Calculated properties

r²SCAN gives Tm3Ru2Ge3 in Cmcm a single-crystal elastic constant C44 of 64.4 GPa, a single-crystal elastic constant C55 of 62.1 GPa and a single-crystal elastic constant C66 of 76.5 GPa. r²SCAN gives LaPt3B in Imma a ratio of absorption cross-section to particle volume for a small sphere suspended in water at wavelengths of 400 to 700 nm of 15 μm²/μm³ and a ratio of absorption cross-section to particle volume for a small sphere suspended in water at wavelengths of 700 to 1350 nm of 5.2 μm²/μm³.